[r²SCAN + spin-orbit coupling] Pt5InAs in P4/mmm, n-type carriers (remark: The undoped crystal's own electrons and holes change the coefficient by 10 μV/K or more up to 10²¹ per cm³ at 300 K, up to 10²¹ at 600 K and up to 10²¹ at 900 K, and the second set's often at heavier doping and lower temperature too. Those values hang on the overlap, and on giving electrons and holes the same relaxation time. r2SCAN can close a real gap. HSE06 gives these bands no gap): maximum PF/τ at 300 K = 1.1 ×10¹⁰ W/(m K² s), maximum PF/τ at 600 K = 5.3 ×10¹⁰ W/(m K² s), maximum PF/τ at 900 K = 10 ×10¹⁰ W/(m K² s)
[MACE-MPA-0 (machine-learned potential)] WTiSn2Se8 in C2/m, +1% biaxial strain in the (001) plane: atomic volume = 26.3 A^3/atom